Calculations on KLi2PbF8 (P-1) with r2SCAN yield a NN Li–F separation of 1.92 Å, a shortest F–F bond length of 1.95 Å, a NN Pb–F separation of 2.07 Å and a NN K–F separation of 2.63 Å. Calculations on Sb_Ge in Ag2GeS3 (Cmc21, #36) (optimal growth conditions for forming the defect) with r²SCAN with HSE06 band edges yield an E_form at the VBM (q = +1) of 0.11 eV, an E_form at the VBM (q = 0) of 0.74 eV and an E_form at the VBM (q = -1) of 1.74 eV.